{"formula": "Zr6Co2Ir", "sg": "Immm", "xc": "DFT (r2SCAN)", "magnetic moment [μB per formula unit]": 0.00}